Q: What does HSE06 give for Rh2LiSi2 (space group P4/mbm)?
A: The ΔHf is -0.93 eV per atom.

Task: estimate the HSE06 result for Y3Ag3TiS8 (space group R-3m).
Answer: theoretical band gap Eg 1.71 eV

Task: estimate the r2SCAN result for Sc6Ni18Ge11 (space group Immm).
Answer: ΔHf -0.58 eV per atom

Task: estimate the r2SCAN result for Mg2Ni2Ge3 (space group C2/m).
Answer: partial DOS of Ni 3d states at EF per eV and Ni atom 0.42, partial DOS of Ge 4s states at EF per eV and Ge atom 0.067 and partial DOS of Ge 4p states at EF per eV and Ge atom 0.31